FeCoCa2O6 (P2_1/c)
functional: r2SCAN+U
density: 4.54 g/cm³
energy above competing phases: 52 meV/atom
states at Fermi level: 0.02 per eV per atom

L12 Pb3La
functional: DFT-r2SCAN
density: 10.43 g/cm³
energy above competing phases: -18 meV/atom
cohesive energy: 3.65 eV/atom
states at Fermi level: 0.74 per eV per atom

alpha-bismuth triborate (C2)
functional: DFT-r2SCAN
density: 4.93 g/cm³
energy above competing phases: 6 meV/atom
expt.: density 4.8969 g/cm³ (single crystal)

W2Mo (I4/mmm)
functional: EAM (force field)
lowest optical phonon at the zone centre (negative if imaginary): 152.3 cm⁻¹

FeLaBaH7 (F-43m)
functional: DFT-r2SCAN
density: 5.20 g/cm³
energy above competing phases: 151 meV/atom
cohesive energy: 3.08 eV/atom

Ca3HgTl (Pmc21), compare: mixture
functional: DFT-PBEsol
volume in PBEsol: 29.96 Å³ per atom
formation energy in PBEsol: -0.464 eV per atom

VPS3 (vanadium phosphorus trisulfide) (Cmc2_1), transition: Néel
functional: r2SCAN fit to orders, mean field
mean-field Néel temperature by the fit to orders: 1029 K

MgS (magnesium sulfide) (P6_3mc)
functional: r2SCANh
theoretical least direct gap: 4.73 eV
density: 2.07 g/cm³
expt.: MgS (Fm-3m): density 2.68 g/cm³ (pycnometry)